compound & space group & method & total spin moment [μB per formula unit] \\
\hline
cubic BiPd$_4$Mg$_3$ & Im$\bar{3}$m, cubic & r2SCAN+rVV10 & 0.00 \\